Formula; Symmetry; Theory; Fermi-level density of states [per eV per atom]
orthorhombic La3GeSi; Pmmn, orthorhombic; r²SCAN; 0.70
hexagonal Zr3Fe4Ge2; P-62m, hexagonal; r²SCAN; 0.72
Cr3GaN; P-4m2; r²SCAN; 0.48
tetragonal Fe2Ni9Ag; P4/mmm, tetragonal; r²SCAN; 0.64
Y2AlSn2; P4/mbm; r²SCAN; 0.52
orthorhombic Ba2GeTeSe5; Cmc21, orthorhombic; r2SCAN+rVV10; 0.12
Cu7Ag; C2/m; r²SCAN; 0.28
hexagonal Cu10Ge3; P63, hexagonal; r²SCAN; 0.21
hexagonal LiPd; P-6m2, hexagonal; r²SCAN; 0.27
orthorhombic LaMg6Ni6; Immm, orthorhombic; r²SCAN; 0.46
Cs2Rb3IrO6; C2/m; r²SCAN; 0.54
tetragonal La3Ru2Ag; P4/mmm, tetragonal; r²SCAN; 0.41
Ni4Zn3; R-3; r²SCAN; 0.61
HfTi3Sb2; Pmc21; r²SCAN; 0.68
hexagonal Ca3FeN3; P63/m, hexagonal; r²SCAN; 0.16
orthorhombic TcOCl2; Immm, orthorhombic; r2SCAN+rVV10; 0.41